Calculated properties

Sb2Se3(100) (Pnma) covered by MgS(100) (Fm-3m) by r2SCAN+rVV10 with HSE06 band edges => valence-band edge of MgS above that of Sb2Se3 -0.44 eV, conduction-band edge of MgS above that of Sb2Se3 2.05 eV
P63/mmc GaSe(0001) on Fm-3m Cs2TeBr6(111) by r2SCAN+rVV10 with HSE06 band edges => valence-band edge of GaSe above that of Cs2TeBr6 0.873 eV, conduction-band edge of GaSe above that of Cs2TeBr6 0.230 eV
InVO4(001) (Cmcm) covered by NbBO4(110) (I4_1/amd) by r2SCAN+rVV10 with HSE06 band edges => valence-band edge of NbBO4 above that of InVO4 0.48 eV, conduction-band edge of NbBO4 above that of InVO4 0.13 eV
CrN(100) (Fm-3m) covered by SrSnO3(010) (Pnma) by r2SCAN+rVV10 with HSE06 band edges => valence-band edge of SrSnO3 above that of CrN -2.86 eV, conduction-band edge of SrSnO3 above that of CrN -0.901 eV
NaCl(110) (Fm-3m) covered by K2SiF6(110) (Fm-3m), coincidence cell 2 by r2SCAN+rVV10 with HSE06 band edges => valence-band edge of K2SiF6 above that of NaCl -3.56 eV, conduction-band edge of K2SiF6 above that of NaCl -0.0449 eV
Al5C3N(0001) (P6_3/mmc) covered by GeS(100) (Pnma) by r2SCAN+rVV10 with HSE06 band edges => valence-band edge of GeS above that of Al5C3N -0.155 eV, conduction-band edge of GeS above that of Al5C3N -0.768 eV
Fm-3m KBr(100) on Pmc21 AlInN2(010) [wurtzite (10-10)] by r2SCAN+rVV10 with HSE06 band edges => valence-band edge of KBr above that of AlInN2 -1.58 eV, conduction-band edge of KBr above that of AlInN2 1.42 eV
InSbS3(001) (Pnma) covered by CsH(111) (Fm-3m) by r2SCAN+rVV10 with HSE06 band edges => valence-band edge of CsH above that of InSbS3 2.11 eV, conduction-band edge of CsH above that of InSbS3 3.18 eV
AlF3(10-14) (R-3c) covered by Li2ZrF6(10-10) (P-31m), coincidence cell 2 by r2SCAN+rVV10 with HSE06 band edges => valence-band edge of Li2ZrF6 above that of AlF3 -0.424 eV, conduction-band edge of Li2ZrF6 above that of AlF3 -2.19 eV
SrMg2Sb2(0001) (P-3m1) covered by WS2(0001) (P6_3/mmc) by r2SCAN+rVV10 with HSE06 band edges => valence-band edge of WS2 above that of SrMg2Sb2 -1.21 eV, conduction-band edge of WS2 above that of SrMg2Sb2 -1.00 eV
Ga2O3(0001) (R-3c) covered by ScAlO3(110) (Pnma) by r2SCAN+rVV10 with HSE06 band edges => valence-band edge of ScAlO3 above that of Ga2O3 -0.29 eV, conduction-band edge of ScAlO3 above that of Ga2O3 1.61 eV
PbZrO3(001) (Pbam) covered by InGaAs2(001) (P-4m2) [zincblende (100)] by r2SCAN+rVV10 with HSE06 band edges => valence-band edge of InGaAs2 above that of PbZrO3 1.87 eV, conduction-band edge of InGaAs2 above that of PbZrO3 -1.11 eV
WSe2(0001) (P6_3/mmc) covered by Ba2ZrO4(001) (I4/mmm) by r2SCAN+rVV10 with HSE06 band edges => valence-band edge of Ba2ZrO4 above that of WSe2 -0.0513 eV, conduction-band edge of Ba2ZrO4 above that of WSe2 3.14 eV
BiVO4(010) (C2/c) covered by CsH(100) (Fm-3m) by r2SCAN+rVV10 with HSE06 band edges => valence-band edge of CsH above that of BiVO4 2.24 eV, conduction-band edge of CsH above that of BiVO4 2.33 eV
NdBO3(011) (Pnma) covered by MoS2(0001) (P6_3/mmc) by r2SCAN+rVV10 with HSE06 band edges (remark: 4f levels left out) => valence-band edge of MoS2 above that of NdBO3 0.24 eV, conduction-band edge of MoS2 above that of NdBO3 -4.73 eV
R3m MoS2(0001) on F-43m CdS(111)A by r2SCAN+rVV10 with HSE06 band edges => valence-band edge of MoS2 above that of CdS 0.07 eV, conduction-band edge of MoS2 above that of CdS -0.63 eV
AlGaN2(010) (Pmc2_1) [wurtzite (10-10)] covered by Na2PtO2(011) (Immm) by r2SCAN+rVV10 with HSE06 band edges => valence-band edge of Na2PtO2 above that of AlGaN2 -0.13 eV, conduction-band edge of Na2PtO2 above that of AlGaN2 -1.33 eV
ZnSe(111)B (F-43m) covered by Li2Te(111) (Fm-3m), coincidence cell 3 by r2SCAN+rVV10 with HSE06 band edges => valence-band edge of Li2Te above that of ZnSe -0.998 eV, conduction-band edge of Li2Te above that of ZnSe -0.420 eV
BN(110) (F-43m) covered by HfO2(100) (P4_2/nmc) by r2SCAN+rVV10 with HSE06 band edges => valence-band edge of HfO2 above that of BN -1.58 eV, conduction-band edge of HfO2 above that of BN -1.07 eV
Bi2S3(100) (Pnma) covered by Sb2Se3(100) (Pnma), coincidence cell 2 by r2SCAN+rVV10 with HSE06 band edges => valence-band edge of Sb2Se3 above that of Bi2S3 0.572 eV, conduction-band edge of Sb2Se3 above that of Bi2S3 0.287 eV
ZnS(110) (F-43m) covered by CaSnF6(01-12) (R-3) by r2SCAN+rVV10 with HSE06 band edges => valence-band edge of CaSnF6 above that of ZnS -4.79 eV, conduction-band edge of CaSnF6 above that of ZnS -0.221 eV
CuAlS2(110) (I-42d) covered by CuCl(110) (F-43m) by r2SCAN+rVV10 (remark: this method missed its lab check) => valence-band edge of CuCl above that of CuAlS2 0.29 eV, conduction-band edge of CuCl above that of CuAlS2 -1.06 eV
LaScO3(100) (Pnma) covered by BP(110) (F-43m) by r2SCAN+rVV10 with HSE06 band edges => valence-band edge of BP above that of LaScO3 2.98 eV, conduction-band edge of BP above that of LaScO3 -0.911 eV
Ge(110) (Fd-3m) covered by Si(110) (Fd-3m), coincidence cell 3 by r2SCAN+rVV10 with HSE06 band edges => valence-band edge of Si above that of Ge -0.96 eV [measured: the interface of Si with Ge: valence band offset = 0.39 eV (Ge's edge is the higher, (001) face, Ge deposited by CVD on (001) Si, probably not pseudomorphic, reverse-bias capacitance)]
La4O4Se3(100) (Amm2) covered by CaB2O4(101) (Pbcn) by r2SCAN+rVV10 with HSE06 band edges => valence-band edge of CaB2O4 above that of La4O4Se3 -2.37 eV, conduction-band edge of CaB2O4 above that of La4O4Se3 2.62 eV
BAs(110) (F-43m) covered by Ba2ZnSb2(010) (Ibam) by r2SCAN+rVV10 with HSE06 band edges => valence-band edge of Ba2ZnSb2 above that of BAs 0.60 eV, conduction-band edge of Ba2ZnSb2 above that of BAs -0.54 eV
HfZrO4(001) (P-1) [baddeleyite (001)] covered by TiO2(112) (I4_1/amd) by r2SCAN+rVV10 with HSE06 band edges => valence-band edge of TiO2 above that of HfZrO4 0.03 eV, conduction-band edge of TiO2 above that of HfZrO4 -1.74 eV
SrUO4(01-12) (R-3m) covered by GaAs(111)B (F-43m) by r2SCAN+rVV10 with HSE06 band edges => valence-band edge of GaAs above that of SrUO4 2.79 eV, conduction-band edge of GaAs above that of SrUO4 0.73 eV
KLaO2(0001) (R-3m) covered by HfO2(111) (Fm-3m) by r2SCAN+rVV10 with HSE06 band edges => valence-band edge of HfO2 above that of KLaO2 -4.21 eV, conduction-band edge of HfO2 above that of KLaO2 -3.91 eV
CuSbS2(001) (Pnma) covered by SnS(100) (Pnma) by r2SCAN+rVV10 with HSE06 band edges => valence-band edge of SnS above that of CuSbS2 0.863 eV, conduction-band edge of SnS above that of CuSbS2 0.453 eV
MgAl2C2(0001) (P-3m1) covered by Ba3MgNb2O9(0001) (P-3m1) by r2SCAN+rVV10 with HSE06 band edges => valence-band edge of Ba3MgNb2O9 above that of MgAl2C2 -3.63 eV, conduction-band edge of Ba3MgNb2O9 above that of MgAl2C2 -1.90 eV
Rb2O(111) (Fm-3m) covered by BaTiO3(100) (P4mm) by r2SCAN+rVV10 with HSE06 band edges => valence-band edge of BaTiO3 above that of Rb2O -2.62 eV, conduction-band edge of BaTiO3 above that of Rb2O -2.09 eV